tetragonal dimanganese antimonide | r2SCAN | unit cell volume 113.0 Å³ | number of atoms in the cell 6
orthorhombic silicon(IV) sulfide | PET-OMAD-S+D3(BJ) (machine-learned potential) | volume of the conventional unit cell (Z = 4) 266.1 Å³
MnPd4 (I4/m) | PET-OMat-S (machine-learned potential) (remark: not the ground state) | cell volume 152.1 Å³ | number of atoms in the cell 10
Sc3AlB4 (P-6m2) | r2SCAN | unit cell volume 101.7 Å³ | number of formula units Z 1
Ni2W3 (Immm) | AM05 | unit cell volume (10 atoms) 136.1 Å³
RbLaI4 (C2/c) | r²SCAN+rVV10 | unit-cell volume 1422 Å³ | number of atoms in the cell 24
magnesium metastannate (R32) | r²SCANh | cell volume (hexagonal axes) 333.9 Å³ | number of atoms in the cell 30
LuGaSe2 (R-3m) | PET-OMat-S (machine-learned potential) | cell volume V (hexagonal axes, 12 atoms) 311.2 Å³
RuO2 (P42/mnm) | PET-OMat-S (machine-learned potential) | unit cell volume 63.69 Å³ | number of formula units Z 2 | volume per atom 10.62 Å³
La2MnIrN4 (C2/c) | r2SCAN | unit-cell volume (32 atoms) 461.4 Å³
Sr8Hf7VN16 (C2/m) | r²SCANh | unit cell volume (Z = 2) 896.0 Å³
Pd3Nb2S8 (Pbam) | r2SCAN | cell volume 542.0 Å³ | number of atoms in the cell 26 | volume per atom 20.85 Å³